First-principles data

Ba4Ag2O (space group P21/m), neutral Ba vacancy (14-fold site), 28-atom cell | DFT-r2SCAN | maximum host-atom displacement: 0.572 Å
Na2TlBiI6 (space group R3, No. 146), neutral iodine vacancy (site 2 of 2), 30 atoms per supercell | DFT-r2SCAN (remark: doubtful: a reported test of magnetic order or of stability may not show what is said of it) | maximum host-atom displacement: 2.549 Å
In2NAs (space group Pmc21, No. 26), neutral indium vacancy (site 1 of 2), 32 atoms per supercell | DFT-r2SCAN | maximum host-atom displacement: 0.548 Å